{"compound": "C4H14N2O6S2Zn", "space_group": "No. 15", "method": "r²SCAN+rVV10", "shortest N–H bond length [Å]": 1.04, "shortest H–C bond length [Å]": 1.09, "shortest O–S bond length [Å]": 1.52, "shortest Zn–O bond length [Å]": 1.94}